Compound; Space group; System; Theory; Remark; Result
MgGa2Se2S2; R-3m; Ga vacancy; DFT-HSE06; -; "transition level ε(+2/+1) measured from the VBM 0.00 eV; transition level ε(+2/+1) measured down from the CBM 2.38 eV; transition level ε(+1/-1) measured from the VBM 1.17 eV; transition level ε(+1/-1) measured down from the CBM 1.21 eV; transition level ε(-1/-3) measured from the VBM 2.00 eV; transition level ε(-1/-3) measured down from the CBM 0.38 eV"
CuGaTeS; Cc; S monovacancy; r2SCAN with HSE06 band edges; -; "transition level ε(+2/0) measured from the VBM 0.09 eV; transition level ε(+2/0) measured down from the CBM 1.53 eV; transition level ε(0/-2) measured from the VBM 1.09 eV; transition level ε(0/-2) measured down from the CBM 0.54 eV"
NaHf2(AsO4)3; R-3c; Nb on Hf's site; DFT-HSE06; -; "transition level ε(+1/0) measured from the VBM 3.62 eV; transition level ε(+1/0) measured down from the CBM 2.57 eV; transition level ε(0/-1) measured from the VBM 4.13 eV; transition level ε(0/-1) measured down from the CBM 2.07 eV; transition level ε(-1/-3) measured from the VBM 4.62 eV; transition level ε(-1/-3) measured down from the CBM 1.58 eV"
GaAl7N8; Cm; C incorporated on the N sublattice, site 2a at 0.81 0 1; DFT-HSE06; -; "transition level ε(+3/+1) measured from the VBM 0.10 eV; transition level ε(+3/+1) measured down from the CBM 5.13 eV; transition level ε(+1/0) measured from the VBM 0.64 eV; transition level ε(+1/0) measured down from the CBM 4.59 eV; transition level ε(0/-1) measured from the VBM 1.55 eV; transition level ε(0/-1) measured down from the CBM 3.68 eV"
monoclinic ZrO2; P21/c; La on Zr's site; DFT-HSE06; "the host may rearrange around La_Zr(+1); the host may rearrange around La_Zr(+2)"; "transition level ε(+2/+1) measured from the VBM 0.28 eV; transition level ε(+2/+1) measured down from the CBM 4.93 eV"
Y2ZnSe4 spinel; -; Li incorporated on the Zn sublattice; DD-RSH-CAM; -; "transition level ε(0/-1) measured from the VBM 0.05 eV; transition level ε(0/-1) measured down from the CBM 1.38 eV"
Cu3GaAl2Se6; C2; Ga vacancy; DFT-HSE06; further charges may be stable; "transition level ε(-1/-2) measured from the VBM 0.77 eV; transition level ε(-1/-2) measured down from the CBM 1.15 eV; transition level ε(-2/-3) measured from the VBM 1.11 eV; transition level ε(-2/-3) measured down from the CBM 0.80 eV"
Mg4Se3S; Pmn2_1; F incorporated on the Se sublattice, site 4b at 0.25 0.33 0.12; r2SCAN+rVV10 with HSE06 band edges; -; "transition level ε(+1/0) measured from the VBM 2.99 eV; transition level ε(+1/0) measured down from the CBM 0.87 eV; transition level ε(0/-1) measured from the VBM 3.37 eV; transition level ε(0/-1) measured down from the CBM 0.49 eV"
GeAt4O12; P-1; interstitial H; r2SCAN with HSE06 band edges; -; "transition level ε(+1/0) measured from the VBM 2.19 eV; transition level ε(+1/0) measured down from the CBM 1.11 eV"
Au3SbS3; R3c; H at an interstitial site; DD-RSH-CAM; -; "transition level ε(+1/0) measured from the VBM 1.52 eV; transition level ε(+1/0) measured down from the CBM 0.57 eV; transition level ε(0/-1) measured from the VBM 1.84 eV; transition level ε(0/-1) measured down from the CBM 0.24 eV"
Ca2Ta2O7; C2/m; interstitial Ta; DFT-HSE06; -; "transition level ε(+2/+1) measured from the VBM 4.15 eV; transition level ε(+2/+1) measured down from the CBM 2.10 eV; transition level ε(+1/0) measured from the VBM 4.40 eV; transition level ε(+1/0) measured down from the CBM 1.85 eV"
CsSmSiS4; P2_12_12_1; P incorporated on the Si sublattice; r2SCAN+rVV10 with HSE06 band edges; 4f levels left out; "transition level ε(+1/-1) measured from the VBM 2.74 eV; transition level ε(+1/-1) measured down from the CBM 1.08 eV"
Cs3B6H12Se4Br; P6_3mc; Si incorporated on the B sublattice, site 6c at 0.44 0.56 0.67; DFT-HSE06; -; "transition level ε(+1/-1) measured from the VBM 3.19 eV; transition level ε(+1/-1) measured down from the CBM 2.43 eV"
BeZnSi2P4; I-4; Al on Zn's site; DFT-HSE06; -; "transition level ε(+1/0) measured from the VBM 1.92 eV; transition level ε(+1/0) measured down from the CBM 0.05 eV"
Ba4B2ON4; Cmce; O vacancy; DD-RSH-CAM; further charges may be stable; "transition level ε(+2/+1) measured from the VBM 2.41 eV; transition level ε(+2/+1) measured down from the CBM 2.49 eV; transition level ε(+1/0) measured from the VBM 3.82 eV; transition level ε(+1/0) measured down from the CBM 1.08 eV"
InGaZnO4 (IGZO); P2/m; complex formed by N incorporated on the O sublattice and an In monovacancy, an ordered alloy; DFT-HSE06; "N_O–v_In(+4) may not be converged; N_O–v_In(+2) may not be converged"; "transition level ε(+4/+2) measured from the VBM 0.98 eV; transition level ε(+4/+2) measured down from the CBM 2.00 eV"